DFT results

- P-6m2 LiPd(10-10) on C2/m Ga2O3(100): r2SCAN+rVV10 (remark: this method failed a lab check: work of separation) work of separation 0.89 J/m^2
- YF3(010) [Pnma] on SrBi2O4(100) [C2/m]: r2SCAN+rVV10 work of separation 0.24 J/m^2, d_min (film–substrate) 3.10 angstrom, interfacial dipole energy 0.11 eV